Simulation summary

K2PaNpO6 (space group Fm-3m) by HSE06 hybrid DFT -> theoretical VBM–CBM gap 2.8 eV
Cu2InF6 (space group C2/m) by r2SCAN meta-GGA -> log-log slope of magnetic moment versus volume 0.12, incompressibility K 69.6 GPa
NiCuAl3 (space group Imm2, orthorhombic) by PET-OMat-S (machine-learned potential) (remark: doubtful: it relaxed to a cell whose proportions differ from the given one's by over 8%) -> incompressibility 121 GPa
SrCa3Mg3 (space group Cmmm, orthorhombic) by r2SCAN meta-GGA -> NN Ca–Mg separation 3.31 Å, NN Sr–Mg separation 3.62 Å
I-42d ZnGeAs2(100) on F-43m ZnSe(100), fit 2 by r2SCAN+rVV10 -> work of separation 1.51 J m⁻², shortest interatomic distance across the interface 2.38 Å, interfacial dipole step Δ_dip 0.07 eV
B1 ZnO by r2SCAN meta-GGA -> average Bader volume of Zn 8.5 Å³, average Bader volume of O 11.0 Å³
TiAgZn4 (space group P4/mmm) by r2SCAN meta-GGA -> volume-specific absorption cross-section σ_abs/V of a small sphere in H₂O (400–700 nm) 11 μm²/μm³, volume-specific absorption cross-section σ_abs/V of a small sphere in H₂O (700–1350 nm) 5.1 μm²/μm³
HfGe (space group Fm-3m, cubic) by r2SCAN meta-GGA -> average Hf vibrational frequency ω_av 116 cm-1, average Ge vibrational frequency ω_av 200 cm-1
Pm-3m LaSn3(100) on P-31m PbSb2O6(10-12) by r2SCAN+rVV10 (remark: this method failed a lab check: work of separation) -> work of separation 2.12 J m⁻²
CrPd6Ga (space group P4/mmm), Pt substituting for Pd (next to 4 Cr and 8 Pd), 1 in 24 by HSE06 hybrid DFT (remark: doubtful: the cell isn't fully relaxed) -> electronic density of states near the Fermi level (within about 0.4 eV) 0.573 states/eV per atom, spin polarization near the Fermi level 30.88 %, net magnetic moment of the simulation cell (spin only) 11.1 μ_B, highest spin magnetic moment among all atomic sites 3.604 μ_B
Ni2P2Se3S3 (space group P1, triclinic) by r2SCAN+rVV10 -> 11 component of the elastic stiffness tensor in Voigt notation 142 GPa, 12 component of the elastic stiffness tensor in Voigt notation 37.7 GPa, 13 component of the elastic stiffness tensor in Voigt notation 7.6 GPa, 22 component of the elastic stiffness tensor in Voigt notation 138 GPa, 23 component of the elastic stiffness tensor in Voigt notation 8.6 GPa, 33 component of the elastic stiffness tensor in Voigt notation 34.8 GPa
Ca6Al7O16 (space group I-43d, cubic) by a learned potential, quasi-harmonic to first order, on a structure that the potential relaxed and DFT didn't -> axial thermal expansivity (1/c)(dc/dT) at 300 K from an ML potential 5.0 ×10⁻⁶ K⁻¹
Fe2RuRh5 (space group Pbam, orthorhombic) by r2SCAN meta-GGA -> V/N 13 A^3/atom
MoN2 (space group P-6m2, hexagonal), P = 16 GPa by PET-MAD-S 1.6 (machine-learned potential) -> V/N 9 A^3/atom
Cd6SeS5 (space group P-62m, hexagonal) by PET-OMat-S+D3(BJ) (machine-learned potential) (remark: without LO-TO splitting) -> highest phonon wavenumber at q = 0 (without LO–TO splitting) 256 cm-1
Y2Mg3Ru2 (space group C2/m, monoclinic), 99Ru Mössbauer spectroscopy by r2SCAN meta-GGA -> Ru Mössbauer isomer shift with respect to ruthenium metal 0.13 mm/s, signed quadrupole coupling constant (QCC) of Ru 0.31 mm/s, principal component of the electric field gradient at the ruthenium site 3.99 ×10²¹ V/m², EFG asymmetry parameter η at the Ru site 0.05